A S-on-Zn antisite in HgZnS2 (space group P-4m2, No. 115) was studied in r2SCAN with HSE06 band edges, where its zero phonon line (electron capture at charge +1) equals 0.90 eV, its relaxation energy (electron capture at charge +1) equals 0.40 eV, its mean phonon energy (electron capture at charge +1) equals 22 meV, its classical barrier to nonradiative capture (electron capture at charge +1) equals 0.15 eV, its emission peak if radiative (electron capture at charge +1) equals 0.50 eV and its emission width at 300 K (electron capture at charge +1) equals 0.35 eV.
Within r2SCAN+rVV10 with HSE06 band edges, a vacancy on the In sublattice in In4As3P (space group Pmm2, No. 25) (site 1a at 0 0 0) (remark: further charges may be stable) is found to have a zero phonon line (hole capture at charge -3) of 0.39 eV, a relaxation energy (hole capture at charge -3) of 0.09 eV, an emission peak if radiative (hole capture at charge -3) of 0.30 eV and an emission width at 300 K (hole capture at charge -3) of 0.16 eV.
Within r2SCAN with HSE06 band edges, Sm at the Hf position in Hf3SiO8 (space group I-42m, No. 121) (site 2a at 0 0 0) is found to have a zero phonon line (electron capture at charge 0) of 5.36 eV, a relaxation energy (electron capture at charge 0) of 1.21 eV, a mean phonon energy (electron capture at charge 0) of 54 meV, a classical barrier to nonradiative capture (electron capture at charge 0) of 3.56 eV, an emission peak if radiative (electron capture at charge 0) of 4.15 eV and an emission width at 300 K (electron capture at charge 0) of 0.68 eV.
Within r2SCAN with HSE06 band edges, a vacancy on the S sublattice in KSnPS4 (space group P21/c, No. 14) (site 4e at 0.13 0.08 0.93) (remark: further charges may be stable) is found to have a zero phonon line (electron capture at charge +2) of 1.85 eV, a relaxation energy (electron capture at charge +2) of 1.09 eV, a mean phonon energy (electron capture at charge +2) of 21 meV, a lower bound on the Huang Rhys factor (electron capture at charge +2) of 52.2, a classical barrier to nonradiative capture (electron capture at charge +2) of 0.13 eV and an emission peak if radiative (electron capture at charge +2) of 0.76 eV.
A vacancy on the Cs sublattice in anti-CdCl2-type Cs2O (space group R-3m, No. 166) was studied in r2SCAN+rVV10 with HSE06 band edges, where its zero phonon line (electron capture at charge 0) equals 1.49 eV, its relaxation energy (electron capture at charge 0) equals 0.55 eV, its mean phonon energy (electron capture at charge 0) equals 27 meV, its lower bound on the Huang Rhys factor (electron capture at charge 0) equals 20.1, its classical barrier to nonradiative capture (electron capture at charge 0) equals 0.40 eV and its emission peak if radiative (electron capture at charge 0) equals 0.94 eV.
A vacancy on the O sublattice in Lu2ZrO5 (space group Cmcm, No. 63) (site 8f at 0 0.05 0.62) was studied in r2SCAN with HSE06 band edges, where its zero phonon line (hole capture at charge +1) equals 3.09 eV, its relaxation energy (hole capture at charge +1) equals 1.21 eV, its mean phonon energy (hole capture at charge +1) equals 47 meV, its lower bound on the Huang Rhys factor (hole capture at charge +1) equals 25.6, its classical barrier to nonradiative capture (hole capture at charge +1) equals 0.74 eV and its emission peak if radiative (hole capture at charge +1) equals 1.89 eV.
Within r2SCAN with HSE06 band edges, Ti at the Ta position in CaTa2O(P4O13)(P2O7) (space group C2/m, No. 12) (site 4g at 0 0.24 0) (remark: further charges may be stable) is found to have a zero phonon line (electron capture at charge 0) of 3.03 eV, a relaxation energy (electron capture at charge 0) of 1.37 eV, a mean phonon energy (electron capture at charge 0) of 92 meV, a lower bound on the Huang Rhys factor (electron capture at charge 0) of 15.0, a classical barrier to nonradiative capture (electron capture at charge 0) of 0.50 eV and an emission peak if radiative (electron capture at charge 0) of 1.66 eV.
Within r2SCAN+rVV10 with HSE06 band edges, Te vacancy in HgZn3Te4 (space group Pmn21) (site 2a at 0 0.16 0.39) (remark: further charges may be stable) is found to have a zero phonon line (hole capture at charge -2) of 1.30 eV, a relaxation energy (hole capture at charge -2) of 0.62 eV, an emission peak if radiative (hole capture at charge -2) of 0.68 eV and an emission width at 300 K (hole capture at charge -2) of 0.42 eV.
O vacancy in Ba3SrZn2W2O12 (space group R3m) (site 9b at 0.17 0.83 0.08) was studied in r2SCAN with HSE06 band edges (remark: further charges may be stable), where its zero phonon line (hole capture at charge 0) equals 3.55 eV, its relaxation energy (hole capture at charge 0) equals 1.49 eV, its mean phonon energy (hole capture at charge 0) equals 40 meV, its lower bound on the Huang Rhys factor (hole capture at charge 0) equals 37.4, its classical barrier to nonradiative capture (hole capture at charge 0) equals 0.71 eV and its emission peak if radiative (hole capture at charge 0) equals 2.06 eV.
Within r2SCAN+rVV10 with HSE06 band edges, P at the S position in orpiment (As2S3) (site 4e at 0.17 0.1 0.15) is found to have a zero phonon line (electron capture at charge 0) of 1.47 eV, a relaxation energy (electron capture at charge 0) of 0.30 eV, a mean phonon energy (electron capture at charge 0) of 29 meV, a lower bound on the Huang Rhys factor (electron capture at charge 0) of 10.3, a classical barrier to nonradiative capture (electron capture at charge 0) of 1.17 eV and an emission peak if radiative (electron capture at charge 0) of 1.18 eV.
C at the O position in TeO2 (space group Fdd2, No. 43) was studied in r2SCAN with HSE06 band edges, where its zero phonon line (electron capture at charge +1) equals 2.35 eV, its relaxation energy (electron capture at charge +1) equals 0.66 eV, its mean phonon energy (electron capture at charge +1) equals 56 meV, its classical barrier to nonradiative capture (electron capture at charge +1) equals 1.08 eV, its emission peak if radiative (electron capture at charge +1) equals 1.69 eV and its emission width at 300 K (electron capture at charge +1) equals 0.51 eV.
Within r2SCAN with HSE06 band edges, interstitial O in Bi3TaO7 (space group P-1, No. 2) (remark: further charges may be stable) is found to have a zero phonon line (electron capture at charge 0) of 2.69 eV, a relaxation energy (electron capture at charge 0) of 1.20 eV, a mean phonon energy (electron capture at charge 0) of 56 meV, a classical barrier to nonradiative capture (electron capture at charge 0) of 0.47 eV, an emission peak if radiative (electron capture at charge 0) of 1.50 eV and an emission width at 300 K (electron capture at charge 0) of 0.69 eV.